Computed values

* Ca2Rh2Ge (space group No. 43): r2SCAN CIE L* 75, colour parameter a* 2, CIELAB b* 2, C*ab 3
* Ba2Mg4Ga3Al (space group No. 115): r2SCAN CIE L* 76, colour parameter a* -1, CIELAB b* -2, C*ab 2
* La3CSe2 (space group No. 15): r²SCAN+rVV10 CIE L* 59, colour parameter a* -1, CIELAB b* 4, C*ab 4
* LaAgSi (space group No. 186): r2SCAN CIE L* 72, colour parameter a* 4, CIELAB b* 3, C*ab 5
* Ba3RhAg (space group No. 11): r2SCAN CIE L* 71, colour parameter a* 0.00, CIELAB b* 0.00, C*ab 0.00
* ScCuZn4 (space group No. 51): r2SCAN CIE L* 81, colour parameter a* 0.00, CIELAB b* 1, C*ab 2
* Nb2Co6B (space group No. 225): r2SCAN CIE L* 84, colour parameter a* -1, CIELAB b* -3, C*ab 3
* SrYRh2 (space group P4/mmm): r2SCAN CIE L* 73, colour parameter a* 4, CIELAB b* 3, C*ab 5
* Mg2HfZn9 (space group No. 166): r2SCAN CIE L* 82, colour parameter a* -2, CIELAB b* -2, C*ab 2
* HfTa3Ga2 (space group No. 42): r2SCAN CIE L* 76, colour parameter a* 2, CIELAB b* 0.00, C*ab 2
* Ti6Sn2C (space group No. 225): r2SCAN CIE L* 77, colour parameter a* -7, CIELAB b* 6, C*ab 9
* Au4Zn8Ga (space group No. 25): r2SCAN CIE L* 88, colour parameter a* -1, CIELAB b* 6, C*ab 6
* Hf2Ti (space group No. 62): r2SCAN CIE L* 82, colour parameter a* -3, CIELAB b* 2, C*ab 4
* Y3Rh2Ge3 (space group No. 63): r2SCAN CIE L* 72, colour parameter a* 3, CIELAB b* 0.00, C*ab 3
* La4Pt3Si (space group Pmm2): r2SCAN CIE L* 74, colour parameter a* 1, CIELAB b* 3, C*ab 3
* BaPd2Cu3 (space group No. 191): r2SCAN CIE L* 76, colour parameter a* 2, CIELAB b* 0.00, C*ab 2
* LiPtGa2 (space group No. 225): r2SCAN CIE L* 75, colour parameter a* 9, CIELAB b* 6, C*ab 11
* ordered HfGe0.5Si0.5 (space group No. 11): r2SCAN CIE L* 76, colour parameter a* 2, CIELAB b* 5, C*ab 6
* RhSnS3 (space group No. 11): r²SCAN+rVV10 CIE L* 69, colour parameter a* 1, CIELAB b* 1, C*ab 1
* SrNiGeN (space group No. 129): r2SCAN CIE L* 65, colour parameter a* 6, CIELAB b* 4, C*ab 8
* Ni8Ir (space group No. 139): r2SCAN CIE L* 86, colour parameter a* 2, CIELAB b* -1, C*ab 2
* CaIr2P (space group No. 141): r2SCAN CIE L* 78, colour parameter a* -1, CIELAB b* 3, C*ab 3
* Zr4NiIr (space group No. 97): r2SCAN CIE L* 81, colour parameter a* -1, CIELAB b* 3, C*ab 3
* Ti6Sb2S (space group No. 189): r2SCAN CIE L* 78, colour parameter a* 6, CIELAB b* 5, C*ab 8
* Mn2VSn (space group Fm-3m): r2SCAN CIE L* 78, colour parameter a* 4, CIELAB b* 1, C*ab 4
* Y4PtIn12 (space group No. 229): r2SCAN CIE L* 85, colour parameter a* -1, CIELAB b* 2, C*ab 3
* Cs6PdSb2 (space group R-3m): r²SCAN+rVV10 CIE L* 61, colour parameter a* -4, CIELAB b* -6, C*ab 8
* Cs3Pb4Cl12 (space group No. 204): r²SCAN+rVV10 CIE L* 37, colour parameter a* -5, CIELAB b* 0.00, C*ab 5
* ZrGa2Al (space group No. 119): r2SCAN CIE L* 76, colour parameter a* -2, CIELAB b* -6, C*ab 6
* CaRh3Si7 (space group No. 167): r2SCAN CIE L* 73, colour parameter a* 3, CIELAB b* -6, C*ab 7
* SrAu4Sn12 (space group No. 204): r2SCAN CIE L* 86, colour parameter a* 1, CIELAB b* 2, C*ab 2
* Au8Ga (space group No. 71): r2SCAN CIE L* 85, colour parameter a* 8, CIELAB b* 17, C*ab 19